calcium gold antimonide Ca2Au3Sb (space group Pmm2) by DFT (r2SCAN) => absorption of a small sphere in water (400 to 700 nm) 20 μm²/μm³, absorption of a small sphere in water (700 to 1350 nm) 9.0 μm²/μm³
LaAgIn (space group P-62m) by DFT (r2SCAN) => absorption of a small sphere in water (400 to 700 nm) 18 μm²/μm³, absorption of a small sphere in water (700 to 1350 nm) 4.7 μm²/μm³
lanthanum nickel arsenide LaNiAs (space group I41md) by DFT (r2SCAN) => absorption of a small sphere in water (400 to 700 nm) 17 μm²/μm³, absorption of a small sphere in water (700 to 1350 nm) 5.1 μm²/μm³
intermetallic La2NiAu (space group Pmc21) by DFT (r2SCAN) => absorption of a small sphere in water (400 to 700 nm) 19 μm²/μm³, absorption of a small sphere in water (700 to 1350 nm) 4.9 μm²/μm³
Pd14ZnAl (space group P4/mmm) by DFT (r2SCAN) => absorption of a small sphere in water (400 to 700 nm) 17 μm²/μm³, absorption of a small sphere in water (700 to 1350 nm) 3.3 μm²/μm³
SrCa3Ag4 (space group Pmm2) by DFT (r2SCAN) => absorption of a small sphere in water (400 to 700 nm) 43 μm²/μm³, absorption of a small sphere in water (700 to 1350 nm) 6.2 μm²/μm³
yttrium ruthenium zinc carbide YRu2Zn2C (space group P4/mmm) by DFT (r2SCAN) => absorption of a small sphere in water (400 to 700 nm) 17 μm²/μm³, absorption of a small sphere in water (700 to 1350 nm) 6.2 μm²/μm³
Sr2LaZn (space group P4mm) by DFT (r2SCAN) => absorption of a small sphere in water (400 to 700 nm) 36 μm²/μm³, absorption of a small sphere in water (700 to 1350 nm) 5.7 μm²/μm³
Sr2AuZn (space group Amm2) by DFT (r2SCAN) => absorption of a small sphere in water (400 to 700 nm) 43 μm²/μm³, absorption of a small sphere in water (700 to 1350 nm) 5.4 μm²/μm³
NpOS (space group P4/nmm) by DFT (r2SCAN) => absorption of a small sphere in water (400 to 700 nm) 10 μm²/μm³, absorption of a small sphere in water (700 to 1350 nm) 3.8 μm²/μm³
intermetallic La2Mg3Pd2 (space group C2/m) by DFT (r2SCAN) => absorption of a small sphere in water (400 to 700 nm) 24 μm²/μm³, absorption of a small sphere in water (700 to 1350 nm) 4.7 μm²/μm³
intermetallic SrCu (space group Pnma) by DFT (r2SCAN) => absorption of a small sphere in water (400 to 700 nm) 38 μm²/μm³, absorption of a small sphere in water (700 to 1350 nm) 6.1 μm²/μm³
intermetallic Au4GaSn (space group C2/m) by DFT (r2SCAN) => absorption of a small sphere in water (400 to 700 nm) 18 μm²/μm³, absorption of a small sphere in water (700 to 1350 nm) 3.0 μm²/μm³
κ-Zr9Mo4S by DFT (r2SCAN) => absorption of a small sphere in water (400 to 700 nm) 12 μm²/μm³, absorption of a small sphere in water (700 to 1350 nm) 4.0 μm²/μm³
intermetallic Mg6Pd5Zn (space group Immm) by DFT (r2SCAN) => absorption of a small sphere in water (400 to 700 nm) 29 μm²/μm³, absorption of a small sphere in water (700 to 1350 nm) 1.6 μm²/μm³
ordered Mg0.8Zn0.2Ga (space group P4/mmm) by DFT (r2SCAN) => absorption of a small sphere in water (400 to 700 nm) 9.1 μm²/μm³, absorption of a small sphere in water (700 to 1350 nm) 0.51 μm²/μm³